At the r²SCAN level, La2CuSi3 [Imm2] shows a field gradient Vzz (Cu) of 4.05 ×10²¹ V/m², a field gradient's asymmetry (Cu) of 0.30, a quadrupole coupling size (Cu) of 21.6 MHz and a highest NQR line (Cu) of 10.9 MHz.

According to r2SCAN+rVV10, SrMnSbF [P4/nmm] has a shear modulus of 30 GPa and a Young's modulus of 76 GPa.

According to r²SCAN, FeCo9Pd2 [P3m1] has a formation energy of 0.05 eV per atom.

According to r2SCAN + spin-orbit coupling, magnesium selenide [Pmmn] has a valence spin splitting of 0.00 meV, a valence spin splitting coefficient α of 0.00 eV Å, a conduction spin splitting of 0.00 meV and a conduction spin splitting coefficient α of 0.00 eV Å.

According to r²SCAN, Ba5Al5Sb [P-6m2] has a shear modulus of 21.1 GPa, a Young's modulus of 51.9 GPa, a Poisson ratio of 0.23, a density of 4.40 g/cm³, a hydrostatic bulk modulus of 31.8 GPa and a universal anisotropy index of 0.13.

According to r²SCAN, SrScSi4 [Pbam] has an interband ε2 (0.5 eV) of 113, an interband ε2 (0.75 eV) of 63, an interband ε2 (1 eV) of 43, an interband ε2 (1.25 eV) of 27, an interband ε2 (1.5 eV) of 21 and an interband ε2 (2 eV) of 14.

According to r²SCAN, SrPt4Sn [F-43m] has a nearest neighbours (Pt–Pt) of 2.71 Å, a nearest neighbours (Pt–Sn) of 3.19 Å and a nearest neighbours (Sr–Pt) of 3.19 Å.

According to r²SCAN, Ge6Si5C3 [Cm] (+1% uniaxial strain along [001]) has a longest distance from Si to its first shell of neighbours of 2.356 Å and a mean transverse strain of -0.262 %.

According to r²SCAN, TaFeNi14 [P4/mmm] has a magnetisation of 0.72 T and a spin polarisation at Fermi level of -73 %.

At the r²SCAN level, the (331) surface of PaAu3 [Fm-3m] shows a surface energy of 1.15 J/m².

According to HSE, Rb3K3TeS2Se3 [R3] (+1.5% [1-100] uniaxial strain, lateral dimensions fixed) has a calculated smallest direct gap of 2.088 eV, an energy relative to the unstrained cell of 0.752 meV/atom and a uniaxial stress, positive in tension of 0.422 GPa.

According to r2SCAN+rVV10 and r2SCAN, CdAlSbSe [R3m] has an elastic constant (C11) of 90.7 GPa, an elastic constant (C12) of 37.5 GPa, an elastic constant (C13) of 34.0 GPa, an elastic constant (C33) of 102 GPa, an elastic constant (C44) of 19.6 GPa and an elastic constant (C14) of -7.8 GPa.

According to Boltzmann equation in the hybrid HSE06, chalcopyrite zinc germanium nitride (temperature: 300) has a mean lattice thermal conductivity at 300 K by the Boltzmann equation in HSE06 of 65.52 W/(m K), a lattice thermal conductivity in its worst direction at 300 K by the Boltzmann equation in HSE06 of 62.96 W/(m K), a ratio of the best direction's lattice thermal conductivity to the worst's at 300 K by the Boltzmann equation in HSE06 of 1.12, a mean width of the phonons, as a share of their frequency, at 300 K by the Boltzmann equation in HSE06 of 0.64 % and a share of the lattice thermal conductivity that is tunnelling between modes at 300 K by the Boltzmann equation in HSE06 of 0.46 %.

According to r²SCAN, Mg6RhAg3 [P21/m] has a mean Bader charge (Mg) of 1.49 e, a mean Bader charge (Rh) of -3.38 e and a mean Bader charge (Ag) of -1.86 e.

At the r²SCAN level, La5GdN6 [P1] shows a formation energy of -1.56 eV per atom.

According to r2SCAN+rVV10 with HSE06 band edges, P_In in zinc-blende indium phosphide [F-43m] has an emission width at 300 K (hole capture at charge +1) of 0.30 eV.

According to GGA-PBEsol, Ni3PdAg [C2/c] (remark: doubtful: it relaxed to a cell whose proportions differ from the given one's by over 8%) has a bulk modulus of 187 GPa.

At the r2SCAN+U level, MgMn5Ti(PO4)6 [P1] shows a quadrupole coupling size (Ti) of 6.25 MHz and a highest NQR line (Ti) of 1.26 MHz.

According to r2SCAN+rVV10, C20H13IO2S [P-1] has a calculated least direct gap with spin-orbit coupling of 2.99 eV.

According to PET-OMat-S (machine-learned potential), Zn5Tl2S8 [I-4m2] has a lowest optical phonon at the zone centre (negative if imaginary) of 38.94 cm⁻¹, a mean lattice thermal conductivity at 300 K of 4.650 W/(m K), a lattice thermal conductivity across the c axis at 300 K of 4.354 W/(m K), a lattice thermal conductivity along the c axis at 300 K of 5.241 W/(m K) and a mean lattice thermal conductivity at 300 K with a single isotope of each element of 4.712 W/(m K).

According to r²SCAN, HgB4O6F2 [P-1] has a hole mass (at 15° from [110]) of 2.1 m_e, a hole mass (at 12° from the normal to the ab plane) of 15 m_e and a hole mass (at 16° from [1−10]) of 24 m_e.

At the r2SCAN with HSE06 band edges level, interstitial C in Al2CS [I-42d] (in the growth that favours it most) (remark: further charges may be stable) shows a formation energy with Fermi level at valence band top (charge +4) of 1.16 eV, a formation energy with Fermi level at valence band top (charge +2) of 0.22 eV and a formation energy with Fermi level at valence band top (charge +1) of 1.56 eV.

According to r²SCAN, Co2AsP [P21/m] has a field gradient Vzz (As) of 11.0 ×10²¹ V/m², a field gradient's asymmetry (As) of 0.66, a quadrupole coupling size (As) of 82.4 MHz, a highest NQR line (As) of 44.1 MHz, a field gradient Vzz (P) of 4.15 ×10²¹ V/m² and a field gradient's asymmetry (P) of 0.91.

According to r2SCAN with HSE06 band edges, V_In in monoclinic double perovskite Sr2InNbO6 (growth conditions most conducive to defect formation) has a formation energy with Fermi level at valence band top (charge +1) of 3.19 eV, a formation energy with Fermi level at valence band top (charge 0) of 4.75 eV and a formation energy with Fermi level at valence band top (charge -3) of 9.07 eV.

According to r²SCAN, KNpF4 [Cmmm] has an electron mass (along a) of 10 m_e, an electron mass (along c) of 11 m_e and an electron mass (along b) of 24 m_e.

At the HSE level, K2CaTa2O7 [I4/mmm] shows a calculated smallest direct gap of 4.146 eV and a hole mass (harmonic mean over directions) of 1.981 m_e.

At the r2SCAN+rVV10 and r2SCAN level, AgBi2SbS6 [R3] shows an elastic constant (C11) of 87.5 GPa, an elastic constant (C12) of 65.0 GPa, an elastic constant (C13) of 30.4 GPa, an elastic constant (C33) of 42.9 GPa, an elastic constant (C44) of 14.3 GPa and an elastic constant (C14) of -0.4 GPa.

According to SevenNet-0 (machine-learned potential), HfNi6Si6 [P6/mmm] has an elastic constant C44 of 54.09 GPa, a Poisson's ratio (Hill average) of 0.352, a longitudinal speed of sound in a polycrystal of 5.950 km/s, a transverse speed of sound in a polycrystal of 2.841 km/s and an elastic Debye temperature of 413.2 K.

At the r²SCAN level, Zr4Co7Ga6 [Im-3m] shows a bulk modulus of 138 GPa.

At the r2SCAN+rVV10 with HSE06 band edges level, P63/mcm Ta5N6(0001) on F-43m GaSb(111)A (remark: this method failed a lab check: a barrier's change between two metals on one substrate) shows an electron barrier of 0.305 eV and a hole barrier of 0.310 eV.

According to r2SCAN+rVV10, Ac2Ga2S [R-3m] has an electrons per atom (filled shells, Ac 6d) of 2.1, an electrons per atom (filled shells, Ac 5f) of 0.3, a band centre from the Fermi level (filled shells, Ac 5f) of -3.13 eV, an electrons per atom (filled shells, Ga 4s) of 1.0, a band centre from the Fermi level (filled shells, Ga 4s) of -6.64 eV and an electrons per atom (filled shells, Ga 4p) of 2.2.

According to perturbation theory (r2SCAN), Al2SbP [I-42d] has an electronic permittivity, as AMSET was given it of 9.1.